Zn2ZrN2 (space group P-3m1) by SG4 → unit-cell volume (5 atoms) 61.69 Å³
Rh2CoSn (space group I4/mmm, #139) by LDA → volume of the unit cell 110.9 Å³, number of atoms in the cell 8, volume per atom 13.87 Å³